Calculated properties

WMo2Se3Te3 [Cm], sheet, 1 layer by HSE06+D3 => cleavage energy 0.3 J m⁻²
ScSbSe3 [P21/m], interstitial Se by hybrid DFT (HSE06) (remark: further charges may be stable) => (2-/0) CTL above the VBM 0.78 eV, (2-/0) CTL below the CBM 0.35 eV
Nb$_5$Bi [#65] by DFT (r2SCAN) => d$_{NN}$(Nb–Nb) 2.85 Å, d$_{NN}$(Nb–Bi) 2.92 Å
K$_2$CeMnO$_4$ [#10] by r²SCAN+U => net magnetic moment μ 0.0 Bohr magnetons per atom
junction between In$_{0.3125}$Al$_{0.6875}$As$_{0.25}$Sb$_{0.75}$ and AlSb, coherently strained to (001)-oriented AlSb by HSE06 + SOC => conduction band offset E$_c$(second layer) − E$_c$(first layer) 0.220 eV, valence band offset E$_v$(first layer) − E$_v$(second layer) 0.063 eV, calculated energy gap of the first layer 1.260 eV, calculated energy gap of the second layer 1.543 eV
Cd5S3Se2 [I-4m2], +2% uniaxial strain along [001] by SevenNet-l3i5 (machine-learned potential) => average volume per atom 28 Å3/atom
Y$_2$CoGeO$_6$ [#14] by r²SCAN+U => elastic stiffness constant C$_{44}$ 117 GPa, elastic stiffness constant C$_{55}$ 84.5 GPa, elastic stiffness constant C$_{66}$ 76.9 GPa, elastic stiffness constant C$_{15}$ -1.6 GPa, elastic stiffness constant C$_{25}$ -7.4 GPa, elastic stiffness constant C$_{35}$ 16.1 GPa
BaGeP$_2$ [#122], absolute temperature 300 K by r²SCAN+rVV10 => lattice thermal conductivity κ$_L$ of an individual 100 nm crystallite along the a axis 1.4 W m⁻¹ K⁻¹, lattice thermal conductivity κ$_L$ of an individual 100 nm crystallite along the b axis 1.4 W m⁻¹ K⁻¹, κ$_L$ along c in a single 100 nm grain 0.89 W m⁻¹ K⁻¹
Sr$_2$HfSnO$_6$ [#225] by r²SCAN + SOC => valence-band split-off energy 0.018 eV, spin-orbit-induced spin splitting in the valence band 0.00 meV, valence-band spin-splitting constant 0.00 eV Å, spin-orbit-induced spin splitting in the conduction band 0.00 meV, CB spin-splitting coefficient α 0.00 eV Å
BaNiF4 [Cmc21], (110) surface, ending in F over Ni, from the bulk band edges by r²SCAN+U => valence band maximum below the vacuum level 7.1 eV
MgNbOsGa [#216] by DFT (r2SCAN) => Bader volume averaged over Mg sites 5.1 Å³, Bader volume averaged over Nb sites 15.6 Å³, Bader volume averaged over Os sites 25.1 Å³, Bader volume averaged over Ga sites 15.8 Å³
KNaMg2Ge4O10F2 [C2/m] by DFT-PBEsol => formation energy from the elements -2.2 eV per atom
C$_{14}$H$_{14}$S$_2$ [#14] by r²SCAN+rVV10 => energy above hull (E$_{hull}$) 135 meV/atom, atomization energy per atom 4.91 eV per atom, crystallographic density D$_x$ 1.41 g/cc
fcc ScH$_3$ by DFT (r2SCAN) => interband ε$_2$ at 0.5 eV 69, interband ε$_2$ at 0.75 eV 46, interband ε$_2$ at 1 eV 35, interband ε$_2$ at 1.25 eV 26, interband ε$_2$ at 1.5 eV 19, interband ε$_2$ at 2 eV 16
La$_{12}$Y$_3$In [#123] by DFT (r2SCAN) => normalized volume derivative of the magnetic moment, (V/M)(dM/dV) 1.31, incompressibility K 28.3 GPa
InMg4PSe4 [#31] by r²SCAN+rVV10 => average volume per atom 26 Å3/atom
HfSnO4 [P2/c] by DD-RSH-CAM with spin-orbit coupling => calculated energy gap 6.4 eV
Pt$_6$B [#15], (010) surface, terminated by half a plane of Pt over 2 Pt by DFT (r2SCAN) => direction-averaged surface stress (tensile positive) 2.0 N/m
Zn2SnTe4 [P-42m], electrons by r²SCAN + SOC (remark: The undoped crystal's own electrons and holes change the coefficient by 10 μV/K or more up to 10¹⁹ per cm³ at 300 K, up to 10¹⁹ at 600 K and up to 10²⁰ at 900 K, and the second set's often at heavier doping and lower temperature too. Those values hang on the gap, and on giving electrons and holes the same relaxation time. r2SCAN usually makes a gap too narrow. HSE06 gives these bands a gap of 0.19 eV) => maximum S²σ/τ at 600 K for abs(S) ≥ 100 μV/K 9.4 ×10¹⁰ W/(m K² s), maximum S²σ/τ at 900 K for abs(S) ≥ 100 μV/K 17 ×10¹⁰ W/(m K² s)
NaNiO$_2$ [#14], shear strain of +3% between the [100] and [010] directions by DFT-PBEsol => lowest zone-center optical phonon frequency (negative if imaginary) 128.0 cm^-1
RuAl(110) on AlF$_3$(10$\bar{1}$0) (rhombohedral trifluoride type) by r²SCAN+rVV10 with HSE06 band edges => barrier height Φ$_{Bn}$ 4.03 eV
Cd4SeS3 [Pmn21], Li on Cd's site, site 2a at 0 0.16 0, in the growth that favours it most by r²SCAN+rVV10 with HSE06 band edges (remark: further charges may be stable) => defect formation energy of the +1 charge state for E$_F$ at the valence band edge 1.32 eV, defect formation energy of the 0 charge state for E$_F$ at the valence band edge 1.14 eV, defect formation energy of the -1 charge state for E$_F$ at the valence band edge 1.46 eV
HfTi$_2$N$_3$ [#71], (010) surface by DFT (r2SCAN) => vacuum work function 2.5 eV
Sr$_3$Sc$_2$O$_6$ [#139], point defect Tm$_{Sr}$, at (0, 0, 0), Wyckoff 2a by hybrid DFT (HSE06) (remark: 4f levels left out) => (0/+) CTL above the VBM 4.01 eV, (0/+) CTL below the CBM 0.03 eV
Pu$_2$O$_2$S [#194] by DFT (r2SCAN) => d$_{NN}$(Pu–O) 2.33 Å, d$_{NN}$(Pu–S) 2.96 Å
Ti$_3$Co$_4$ [#139] by DFT (r2SCAN) => average DOS within approximately ±0.2 eV of the Fermi level 0.566 states/eV per atom, max. atomic spin moment m$_s$ 1.687 μ_B
Co$_3$PtAl$_4$ [#123] by DFT (r2SCAN) (remark: the magnetic order is undecided) => largest site-resolved magnetic moment 1.05 μ_B, J$_s$ 0.04 T, modulus of the electron spin polarization P(E$_F$) 11 %, FM stabilisation energy against the most favourable competing order -16 meV per magnetic atom
RaSrAs6 [Cm] by r²SCAN+rVV10 => N(E$_F$) including spin-orbit coupling 0.06 per eV per atom
C12H10MgO5S [C2/c], (11-1) surface, ending in H (out of CH3) over H, half a plane of H, C, O, CO, CH2 (out of CH3) and MgH3 by r²SCAN+rVV10 => perpendicular relaxation of the outermost hydrogen atoms away from the slab's central plane 0.05 Å
Sn2PbSiO8 [C2/m] by DFT (LDA) => m$_e$* 0.20 mₑ
HfO2 [Pca21], La on Hf's site next to Sc on Hf's site by hybrid DFT (HSE06) (remark: the host may rearrange around La_Hf–Sc_Hf(0)) => total magnetisation (charge state 0) 0 μ_B
BaTiNb$_2$O$_8$ [#164], uniaxial [11$\bar{2}$0] strain of -1.5% by hybrid DFT (HSE06) => calculated energy gap 4.5 eV